Simulation summary

* K2S4Te in C2/m: r²SCAN+rVV10 mean Bader basin volume (K) 20.4 Å³, mean Bader basin volume (Te) 32.2 Å³, mean Bader basin volume (S) 27.9 Å³
* TlAg2SbCl6 in R-3: r²SCAN+rVV10 mean Bader basin volume (Tl) 31.1 Å³, mean Bader basin volume (Ag) 19.5 Å³, mean Bader basin volume (Sb) 18.5 Å³, mean Bader basin volume (Cl) 30.5 Å³
* CaO2Y2 in I4/mmm: r²SCAN+rVV10 mean Bader basin volume (Ca) 29.1 Å³, mean Bader basin volume (Y) 35.4 Å³, mean Bader basin volume (O) 15.1 Å³
* CrMnNbV in F-43m: r2SCAN meta-GGA mean Bader basin volume (Nb) 15.1 Å³, mean Bader basin volume (V) 11.3 Å³, mean Bader basin volume (Cr) 13.6 Å³, mean Bader basin volume (Mn) 14.8 Å³
* Cl2KPuTe in Cmcm: r²SCAN+rVV10 mean Bader basin volume (K) 21.1 Å³, mean Bader basin volume (Pu) 22.1 Å³, mean Bader basin volume (Te) 47.1 Å³, mean Bader basin volume (Cl) 34.3 Å³
* Sr3InP in C2/m: r²SCAN+rVV10 mean Bader basin volume (Sr) 24.7 Å³, mean Bader basin volume (In) 65.1 Å³, mean Bader basin volume (P) 44.6 Å³
* Ge4LaNi6 in P-6m2: r2SCAN meta-GGA mean Bader basin volume (La) 19.4 Å³, mean Bader basin volume (Ni) 12.4 Å³, mean Bader basin volume (Ge) 15.0 Å³
* Ni2IrSi in P4/mmm: r2SCAN meta-GGA mean Bader basin volume (Ni) 10.0 Å³, mean Bader basin volume (Ir) 16.9 Å³, mean Bader basin volume (Si) 9.7 Å³